At the DFT (r2SCAN) level, ZnCu2SiSeS3 (space group Cm) (remark: no self-trapped carrier was found) shows a hole self-trapping energy of 0.00 eV.